Computed values

r2SCAN meta-GGA run on Y5Tc2O12 (C2/m) finished: molecular-field ordering temperature = 482 K
DFT (PBEsol) run on Bi2PbSnO6 (R-3) finished: static relative permittivity = 47.2
r2SCAN meta-GGA run on Ca2Ni2In (Cmmm) finished: formation energy per atom = -0.24 eV/atom
HSE06 hybrid DFT run on In5S5Cl (P21/m) finished: theoretical bandgap = 1.93 eV